Calculated properties

Crystal	Space group	Method	Result
Ta10W5Re3Sn2	R-3m	r2SCAN meta-GGA	total spin moment 0.00 μB per formula unit
orthorhombic CaZr$_{2}$N$_{3}$	No. 62	r2SCAN meta-GGA	net moment per formula unit 0.00 μB
In2VSe4	P-3m1	r²SCAN+rVV10	net magnetic moment 0.00 μB/formula unit
hexagonal Na$_{2}$ZrF$_{6}$	No. 189	r2SCAN meta-GGA	total spin moment 0.00 μB/formula unit